Simulation summary

CsH₂N (Cm, No. 8) was studied in HSE06 hybrid DFT, where its volume of the conventional unit cell (Z = 2) equals 157.2 Å³ and its volume per atom equals 19.65 Å³.
Within DFT (PBEsol), Mg5Pd4Pt (P4/mmm) is found to have a volume of the unit cell of 154.6 Å³ and a number of formula units Z of 1.
Within r2SCAN meta-GGA, GdIr₂B₂ (I4/mmm, No. 139) is found to have a unit cell volume of 143.4 Å³ and a number of formula units Z of 2.
Within r2SCAN+D3(BJ), rock-salt RbBr (Fm-3m) is found to have a cell volume of 323.4 Å³, a number of formula units Z of 4 and a volume per atom of 40.42 Å³.
Within r2SCAN meta-GGA, ScVO₃ (Ibca, No. 73) is found to have a cell volume V of 886.4 Å³, a number of atoms in the cell of 80 and a volume per atom of 11.08 Å³.
Ba₂Pt₃RhO₁₂ (R-3m, No. 166) was studied in r2SCAN meta-GGA, where its cell volume V (hexagonal axes, Z = 3) equals 742.5 Å³.
BaCu(PO4)F (P212121) was studied in r2SCAN+U, where its conventional cell volume (32 atoms) equals 416.6 Å³.
Within r2SCAN meta-GGA, zinc orthoborate (P-1, No. 2) is found to have a unit cell volume (22 atoms) of 218.7 Å³ and a volume per atom of 9.940 Å³.
Au3Ag3Sn2 (P-6m2) was studied in SevenNet-l3i5 (machine-learned potential), where its conventional cell volume equals 157.4 Å³, its number of formula units Z equals 1 and its volume per atom equals 19.67 Å³.
Within DFT (PBE), Ge4S3Se5 (C2) is found to have a cell volume V of 670.1 Å³, a number of atoms in the cell of 24 and a volume per atom of 27.92 Å³.
Within MACE-MPA-0 (machine-learned potential), Al₆As₂PSb₃ (P31m, No. 157) is found to have a unit cell volume (12 atoms) of 310.4 Å³ and a volume per atom of 25.86 Å³.
2H-WS2 (P63/mmc) was studied in GFN1-xTB (tight binding), where its cell volume V equals 102.5 Å³ and its number of formula units Z equals 2.
Al₅N₃P₂ (R-3m, No. 166) was studied in r2SCAN meta-GGA, where its cell volume (hexagonal axes) equals 327.0 Å³, its number of formula units Z equals 3 and its volume per atom equals 10.90 Å³.
NbW₂MoSe₈ (Pmm2, No. 25) was studied in GFN1-xTB (tight binding), where its unit cell volume equals 223.9 Å³, its number of formula units Z equals 1 and its volume per atom equals 18.66 Å³.
TaV₂C₂ (R-3m, No. 166) was studied in r2SCAN meta-GGA, where its unit-cell volume (hexagonal axes, 15 atoms) equals 166.1 Å³ and its volume per atom equals 11.07 Å³.
Within SCAN, 1T-palladium diselenide (P-3m1, No. 164) is found to have a volume of the unit cell of 60.94 Å³ and a number of atoms in the cell of 3.
Cd₃Mg₃Se₅Te (P3m1, No. 156) was studied in DFT (PBEsol), where its cell volume V equals 338.5 Å³ and its number of atoms in the cell equals 12.
Within r2SCAN meta-GGA, NiPd₁₁Tl₄H₃ (P4mm, No. 99) is found to have a unit cell volume (19 atoms) of 267.3 Å³ and a volume per atom of 14.07 Å³.
ScOs₂B₂ (Fddd, No. 70) was studied in r2SCAN meta-GGA, where its unit cell volume (40 atoms) equals 549.2 Å³.
Mn₂Ga₃ (P4/mmm, No. 123) was studied in r2SCAN meta-GGA, where its unit cell volume equals 75.50 Å³, its number of formula units Z equals 1 and its volume per atom equals 15.10 Å³.
Within r2SCAN+rVV10, Hg₇Te (P-4m2, No. 115) is found to have a unit-cell volume (Z = 2) of 431.7 Å³ and a volume per atom of 26.98 Å³.
ε-vanadyl phosphate (Cc, No. 9) was studied in PET-OMat-S+D3(BJ) (machine-learned potential), where its unit cell volume equals 331.8 Å³ and its number of atoms in the cell equals 28.
hcp In (P63/mmc) was studied in optPBE-vdW, where its volume of the unit cell equals 56.90 Å³ and its number of atoms in the cell equals 2.
Within r2SCAN meta-GGA, MgZr2Ge (P4/mmm) is found to have a volume of the unit cell of 78.87 Å³ and a number of formula units Z of 1.
(S₂F₃)(AsF₆) (P1, No. 1) was studied in r2SCAN+D4, where its unit cell volume equals 174.0 Å³, its number of atoms in the cell equals 12 and its volume per atom equals 14.50 Å³.
CsCu₄P₂ (R-3m, No. 166) was studied in r2SCAN meta-GGA, where its volume of the unit cell (hexagonal axes, 21 atoms) equals 379.1 Å³.
Tb₂Pt₁₂Si₇ (P-3, No. 147) was studied in r2SCAN meta-GGA, where its unit-cell volume equals 332.4 Å³, its number of formula units Z equals 1 and its volume per atom equals 15.83 Å³.
Sc₂SbTe (R-3m, No. 166) was studied in MACE-MPA-0 (machine-learned potential), where its unit cell volume (hexagonal axes) equals 309.0 Å³ and its number of formula units Z equals 3.
Ba₃MgS₃Br₂ (P6₃/mcm, No. 193) was studied in r2SCAN meta-GGA, where its unit cell volume (Z = 2) equals 500.9 Å³.
Within optB86b-vdW, Pb3S2Cl2 (C2/m) is found to have a conventional cell volume of 443.4 Å³ and a number of atoms in the cell of 14.
Within DFT (PBEsol), Zn₄TeSe₂S (P-42m, No. 111) is found to have a cell volume V of 183.1 Å³ and a number of formula units Z of 1.
Within r2SCAN meta-GGA, garnet-type Pr₃Sc₂Ga₃O₁₂ is found to have a unit cell volume (160 atoms) of 2093 Å³ and a volume per atom of 13.08 Å³.